Simulation summary

Task: estimate the r2SCAN result for Ti2Pd (space group Cmcm).
Answer: net magnetization 0.00 μ_B/atom

Q: What does r²SCAN+rVV10 give for CoY6Cl10 (space group P-1)?
A: The net magnetization is 0.00 μ_B/atom.

Task: estimate the HSE06 result for VS2 (space group R-3m) (using the TaS2 cell parameters).
Answer: net magnetization 0.33 μ_B/atom

Task: estimate the r2SCAN result for Heusler CrFe2Ga (space group Fm-3m) (remark: doubtful).
Answer: net magnetization 1.19 μ_B/atom
In experiments on it, the saturation moment per atom is 0.65 μB (L2_1).

Q: What does r²SCAN+U give for Fe2Sr3O5 (space group Cmmm)?
A: The net magnetization is 0.00 μ_B/atom.

Task: estimate the r²SCAN+U result for CoGeRuO6 (space group P-31c).
Answer: net magnetization 0.11 μ_B/atom

Q: What does PBEsol+SOC give for Cu4P6N12O (space group I-43m)?
A: The net magnetization is 0.17 μ_B/atom.

Q: What does r²SCAN+rVV10 give for In2Sr6NF (space group Fm-3m)?
A: The net magnetization is 0.00 μ_B/atom.

Q: What does r2SCAN give for PdMnAs (space group P21/m)?
A: The net magnetization is 0.00 μ_B/atom.

Q: What does r2SCAN give for K6SbF12 (space group R-3)?
A: The net magnetization is 0.05 μ_B/atom.

Task: estimate the r²SCAN+U result for Mn10Li9O20 (space group P-1).
Answer: net magnetization 0.00 μ_B/atom

Q: What does r²SCAN+rVV10 give for hexagonal close-packed Lu?
A: The net magnetization is 0.57 μ_B/atom.